- chalcopyrite CdSnP2 (space group I-42d), on the r2SCAN+rVV10 structure: B3LYP calculated lowest direct bandgap 1.40 eV [lab value: band gap 1.14 eV]